compound, space group, functional, result
Ag1 Ga1 Se4 Zn2, "I-42m, No. 121", HSE, magnetic moment 0.00 μB per formula unit
La4Pd2ThTe8, I-4, r2SCAN+rVV10, magnetic moment 0.00 μB per formula unit
NaRhS2, R-3m, r²SCAN, total spin moment 0.00 μB per formula unit
Mo1 Ta24 W7, "Fm-3m, No. 225", r²SCAN, net magnetic moment per f.u. 0.00 Bohr magnetons
Bi1 La1 O6 U1, "P3m1, No. 156", r²SCAN, net magnetic moment 0.00 μB per formula unit
As1 Ba1 O6 Sb1, "P312, No. 149", r²SCAN, magnetic moment per formula unit 0.00 μB
Ca1 O8 V2 Zr1, "I-4m2, No. 119", PBE0, total spin moment 0.00 μB/formula unit
Au1 O2 Y1, "R-3m, No. 166", r²SCAN, total magnetic moment 0.00 μB per formula unit